Computed values

r2SCAN shifted to the HSE06 gap gives Li2Sr4Si4ON8 in P4/mnc a threshold energy for direct absorption of 1 per micrometer of 4.59 eV, a calculated offset of the absorption onset above the band gap of 0.92 eV, a threshold energy for direct absorption of 10 per micrometer of 5.41 eV, an α_dir(589 nm) of 0.00 per μm and a η_max of an ideal 0.5 μm thick solar cell (direct transitions only) of 0.0 %.

r2SCAN+rVV10 shifted to the HSE06 gap gives Fr2RbH3 in I4/mmm a threshold energy for direct absorption of 1 per micrometer of 3.03 eV, a calculated offset of the absorption onset above the band gap of 0.00 eV, a threshold energy for direct absorption of 10 per micrometer of 3.65 eV, an α_dir(589 nm) of 0.00 per μm and a η_max of an ideal 0.5 μm thick solar cell (direct transitions only) of 4.2 %.

r2SCAN shifted to the HSE06 gap predicts that Li2CuO2 in C2/m has a threshold energy for direct absorption of 1 per micrometer of 3.84 eV, a calculated offset of the absorption onset above the band gap of 0.22 eV, a threshold energy for direct absorption of 10 per micrometer of 3.91 eV, an α_dir(589 nm) of 0.00 per μm and a η_max of an ideal 0.5 μm thick solar cell (direct transitions only) of 0.2 %.

r2SCAN shifted to the HSE06 gap gives Mg2SiO4 in Fddd a threshold energy for direct absorption of 1 per micrometer of 6.38 eV, a calculated offset of the absorption onset above the band gap of 0.39 eV, a threshold energy for direct absorption of 10 per micrometer of 7.31 eV, an α_dir(589 nm) of 0.00 per μm and a η_max of an ideal 0.5 μm thick solar cell (direct transitions only) of 0.0 %.

r2SCAN+rVV10 shifted to the HSE06 gap predicts that NaSrI2Br in P2_1/m has a threshold energy for direct absorption of 1 per micrometer of 4.90 eV, a calculated offset of the absorption onset above the band gap of 0.10 eV, a threshold energy for direct absorption of 10 per micrometer of 5.60 eV, an α_dir(589 nm) of 0.00 per μm and a η_max of an ideal 0.5 μm thick solar cell (direct transitions only) of 0.0 %.

r2SCAN shifted to the HSE06 gap + spin-orbit coupling predicts that LiAgPb2F6 in R-3 has a threshold energy for direct absorption of 1 per micrometer of 4.91 eV, a calculated offset of the absorption onset above the band gap of 0.21 eV, a threshold energy for direct absorption of 10 per micrometer of 5.75 eV, an α_dir(589 nm) of 0.00 per μm and a η_max of an ideal 0.5 μm thick solar cell (direct transitions only) of 0.0 %.

r2SCAN shifted to the HSE06 gap + spin-orbit coupling predicts that Pb2B5O9I in Pnn2 has a threshold energy for direct absorption of 1 per micrometer of 3.47 eV, a calculated offset of the absorption onset above the band gap of 0.04 eV, a threshold energy for direct absorption of 10 per micrometer of 3.52 eV, an α_dir(589 nm) of 0.00 per μm and a η_max of an ideal 0.5 μm thick solar cell (direct transitions only) of 1.4 %.

r2SCAN+rVV10 shifted to the HSE06 gap predicts that C6H12Ga4O18P6 in P-1 has a threshold energy for direct absorption of 1 per micrometer of 7.17 eV, a calculated offset of the absorption onset above the band gap of 0.46 eV, a threshold energy for direct absorption of 10 per micrometer of 7.81 eV, an α_dir(589 nm) of 0.00 per μm and a η_max of an ideal 0.5 μm thick solar cell (direct transitions only) of 0.0 %.